Formula	Symmetry	Functional	TASK-calculated energy separation between the lowest direct gap and the fundamental gap [eV]
Ta2YO5N	Pc	TASK	0.00
Zn3MoN4	Pmn21	TASK	0.31
α-GaCuO2	-	TASK	0.78